BaIrAl2 (Cmcm) | PBEsol with spin–orbit coupling | vF,rms: 0.43 ×10⁶ m/s | logarithmic average phonon frequency ω_log: 13 meV | λ-weighted rms phonon frequency √⟨ω²⟩: 19 meV | EPC constant λ × second moment of the phonon energy ⟨ω²⟩: 160 meV² | λ-weighted median phonon energy: 12 meV | ħω_max: 46 meV
lanthanum gold silicide La₂Au₆Si₃ (#189) | PBEsol with spin–orbit coupling | vF,rms: 0.41 ×10⁶ m/s | logarithmic average phonon frequency ω_log: 9.3 meV | λ-weighted rms phonon frequency √⟨ω²⟩: 17 meV | EPC constant λ × second moment of the phonon energy ⟨ω²⟩: 150 meV² | λ-weighted median phonon energy: 8.6 meV | ħω_max: 44 meV